Calculated properties

| Formula | Space group | Theory | Remark | Result |
|---|---|---|---|---|
| Cs$_2$Pb$_2$O$_3$ | No. 160 | r2SCAN+rVV10 | - | volume of the unit cell (hexagonal axes) 588.4 Å³; number of atoms in the cell 21; volume per atom 28.02 Å³ |
| Cd4ZnS5 | R3m | DFT-r2SCAN | - | unit cell volume (hexagonal axes) 725.4 Å³; number of formula units Z 3 |
| ZnSiSe | No. 156 | r2SCAN+SOC | - | unit cell volume 55.32 Å³; number of atoms in the cell 3 |
| KCaICl$_4$ | No. 74 | HSEsol | - | unit cell volume 901.9 Å³; number of formula units Z 4; volume per atom 32.21 Å³ |
| CdGa$_4$Bi$_4$S | No. 160 | DFT-PBEsol | - | volume of the conventional unit cell (hexagonal axes, 30 atoms) 909.5 Å³; volume per atom 30.32 Å³ |
| rhombohedral LiMnO$_2$ | No. 166 | DFT-PBE | not the ground state | unit-cell volume (hexagonal axes, 12 atoms) 112.0 Å³ |
| Ba$_4$PtP | No. 15 | DFT-PBEsol | - | cell volume (24 atoms) 1069 Å³ |
| La10ZnAgPb6 | P-31m | DFT-PBEsol | - | unit cell volume (Z = 1) 554.4 Å³ |
| Rb$_2$MgSe$_2$ | No. 72 | r2SCAN+rVV10 | - | unit-cell volume 662.8 Å³; number of formula units Z 4 |
| HfTi$_2$GaB | No. 123 | BEEF-vdW | - | unit cell volume (5 atoms) 82.46 Å³ |
| Fe$_3$Pd$_2$Ni$_2$ | No. 2 | EAM (force field) | - | unit-cell volume (Z = 1) 87.48 Å³ |
| Nb3AsP2 | Imm2 | PET-OMat-S (machine-learned potential) | - | unit cell volume 401.5 Å³; number of atoms in the cell 24 |